Simulation summary

ordered Mg$_{0.2}$Cd$_{0.8}$Te (R3m, no. 160), (11$\bar{2}$0) surface, t$_{film}$ = 6.9 Å by SG4 => surface electron affinity 3.55 eV
Hf2Co2Zn (Immm) by r2SCAN (remark: metallic, and in good metals electrons carry most of the heat) => bulk over shear modulus 2.62, longitudinal sound speed 4.48 km/s, transverse sound speed 2.25 km/s, mean sound speed 2.53 km/s, Debye temperature 302 K, minimum lattice thermal conductivity 0.81 W/(m K)
ZnAg$_{2}$SiO$_{4}$ (I$\bar{4}$, no. 82) by r2SCAN shifted to the HSE06 gap => refractive index at 589 nm (across c) 2.00, refractive index at 589 nm (along c) 1.97
VRh$_{6}$Pt intermetallic (P4/mmm, no. 123) by r2SCAN => plasma frequency 5.94 eV, rms Fermi velocity 4.20 ×10⁵ m/s, resistivity times mean free path 6.48 ×10⁻¹⁶ Ω m², lowest plasma frequency 5.78 eV, highest plasma frequency 6.02 eV, resistivity times mean free path along best axis 6.32 ×10⁻¹⁶ Ω m²
Mg$_{3}$Al$_{4}$ intermetallic (R$\bar{3}$m, no. 166) by r2SCAN => states at the Fermi level per eV per atom of its element (Al 3p) 0.30
NaPr$_{2}$S$_{2}$O$_{8}$F$_{3}$ (C2/c, no. 15) by r2SCAN => electron Frohlich coupling 8.81, hole Frohlich coupling 14.6, mean longitudinal polar phonon 51 meV
LiTiRhPb intermetallic (F$\bar{4}$3m, no. 216), uniaxially strained by +1% along [001] by PBEsol+DMFT => largest lasting moment of a d shell in the paramagnet 0.021 μB, largest instantaneous moment of a d shell 1.642 μB
cadmium yttrium gallium silicide Cd$_{2}$Y$_{6}$Ga$_{3}$Si (I4mm, no. 107) by r2SCAN+SOC => calculated band gap 0.00 eV
interface of ZnS$_{1-x}$Te$_{x}$ (x = 0.3125) with ZnSe, strained to GaAs (001) by HSE06+SOC => electron barrier from the first layer into the second -0.0760 eV, hole barrier from the first layer into the second 0.361 eV, calculated first layer's gap 2.03 eV, calculated second layer's gap 2.32 eV
C$_{6}$H$_{24}$F$_{2}$N$_{12}$O$_{10}$P$_{2}$ (P1, no. 1) by r2SCAN+rVV10 => energy above hull 30 meV/atom, cohesive energy 4.38 eV/atom, density 1.77 g/cm³
InB$_{4}$P$_{4}$Sb (Imm2, no. 44) by PET-OMAD-S (machine-learned potential) => volume 14.9 Å³ per atom
iron selenide FeSe (P6$_{3}$/mmc, no. 194) by v2-sregTM => calculated band gap 0.00 eV
Ba3Ag4Bi4 (Immm), (001) surface, ending in half a plane of BaBi2 over Ba by r2SCAN+rVV10 => work function 4.13 eV
Sr2Fe2OSe2F2 (I4/mmm), (101) surface, ending in half a plane of Fe over Se by r2SCAN => surface energy 0.70 J/m²
Fe$_{2}$C$_{3}$O$_{9}$ (R3, no. 146) by r2SCAN+U => largest spin moment within a sphere 4.01 μB
SnHPO$_{3}$ (Cc, no. 9) by r2SCAN and r2SCAN+rVV10 => static dielectric constant 9.2
CuBa$_{2}$O$_{2}$Cl (R$\bar{3}$m, no. 166) by r2SCAN => electron effective mass 1.30 electron masses
C$_{12}$H$_{24}$CdCl$_{6}$N$_{4}$O$_{2}$ (P$\bar{1}$, no. 2) by r2SCAN+rVV10 => bulk modulus 20 GPa
In$_{12}$Ga$_{2}$Sn$_{5}$ intermetallic (C2/m, no. 12) by r2SCAN => calculated band gap 0.00 eV
thallium rhenium chloride TlReCl$_{6}$ (R$\bar{3}$, no. 148) by r2SCAN+rVV10 => states at Fermi level with spin-orbit coupling 0.45 per eV per atom
Ba2GaBi3 (Pmm2) by r2SCAN+rVV10 => nearest neighbours (Ga–Bi) 2.79 Å, nearest neighbours (Bi–Bi) 3.13 Å, nearest neighbours (Ba–Bi) 3.66 Å
bismuth indium selenide BiInSe$_{3}$ (R3m, no. 160) by r2SCAN+rVV10 (remark: without LO-TO splitting) => highest zone-center phonon 195 cm⁻¹
WPr$_{3}$O$_{6}$Cl$_{3}$ (P6$_{3}$/m, no. 176) by r2SCAN (remark: without LO-TO splitting) => highest zone-center phonon 781 cm⁻¹
Sr3Al2O6 (I4/mmm) by r2SCAN => gap slope with pressure 27.7 meV/GPa, calculated gap slope with log volume -3.69 eV, calculated least direct gap slope with log volume 0.24 eV, hydrostatic bulk modulus 133 GPa